First-principles data

formula & symmetry & functional & remark & result \\
\hline
Li$_3$MnTaO$_6$ & C2, monoclinic & HSE06 & - & sizes of the largest moments within atomic spheres (Mn) 2.64 μB \\
Na$_3$VBr$_6$ & C2, monoclinic & HSE06 & - & sizes of the largest moments within atomic spheres (V) 1.86 μB \\
RbMgPdF$_6$ & Imma, orthorhombic & HSE06 & - & sizes of the largest moments within atomic spheres (Pd) 0.60 μB \\
Tb$_5$Br$_8$ & C2/m, monoclinic & HSE06 & 4f moments left out & sizes of the largest moments within atomic spheres (Tb) 0.38 μB \\
Rb$_2$MnSnI$_6$ & R-3, rhombohedral & HSE06 & - & sizes of the largest moments within atomic spheres (Mn) 4.61 μB \\
TiCs$_{2}$I$_{5}$ & I4mm, tetragonal & HSE06 & - & sizes of the largest moments within atomic spheres (Ti) 0.89 μB \\
Ca$_3$NiCl$_8$ & R-3m, rhombohedral & HSE06 & - & sizes of the largest moments within atomic spheres (Ni) 1.72 μB \\